First-principles data

Formula, Space group, Method, Cell volume (Z = 4) [Å³], Volume per atom [Å³]
Heusler TiPd2Sn, Fm-3m, r2SCAN, 265.3, 16.58